DFT results

We ran DFT-r2SCAN on tetragonal Y2Ir4CuP3 (space group P-4m2, no. 115) and found that its small-sphere absorption in water over the 400–700 nm range is 13 μm²/μm³ and its small-sphere absorption in water over the 700–1350 nm range is 4.8 μm²/μm³.
We ran DFT-r2SCAN on rhombohedral Ni3AuAs8 (space group R-3, no. 148) (remark: metallic, and in good metals electrons carry most of the heat) and found that its Pugh's ratio B/G is 1.64, its longitudinal elastic wave velocity (vl) is 5.22 km/s, its shear sound velocity is 3.03 km/s, its Debye-averaged speed of sound is 3.36 km/s, its TD is 391 K and its κL,min is 0.96 W/(m·K).
When orthorhombic YAuSnS3 (space group Cmcm, no. 63) is calculated with DFT-r2SCAN, the energy separation between the two highest valence bands is 0.46 eV.
When orthorhombic CsMnZrSe3 (space group Cmcm, no. 63) is calculated with r²SCAN+rVV10, the average net Bader charge per Cs atom is 0.80 e, the average net Bader charge per Mn atom is 0.93 e, the average net Bader charge per Zr atom is 1.86 e and the average net Bader charge per Se atom is -1.20 e.
When triclinic SrCaYBiO6 (space group P-1, no. 2) is calculated with DFT-r2SCAN, the C45 is -3.0 GPa, the C46 is 3.2 GPa and the C56 is -1.9 GPa.
When tetragonal Ir5Al4Ge (space group P4/mmm, no. 123) (uniaxially strained by +2% along [110], zero transverse strain) is calculated with HISS, the calculated band gap is 0.0 eV.
When migration of the Ag interstitial in α-quartz germania (q=+1) is calculated with DFT-r2SCAN (remark: this method missed its lab check), the barrier height for migration in the [0 0 1] direction is 0.18 eV.
We ran r²SCAN+rVV10 on a (210)-oriented surface of orthorhombic AgInS2 (silver indium sulfide) (space group Pna21, no. 33) (remark: perhaps lowered by a distortion) and found that its surface energy γ is 0.6 J m-2.